Calculated properties

Formula & Symmetry & Functional & Interband ε$_{2}$ at 3 eV & Interband ε$_{2}$ at 5 eV \\
\hline
Mg$_{3}$ZnGa & P1, #1 & r2SCAN & 7.8 & 1.4 \\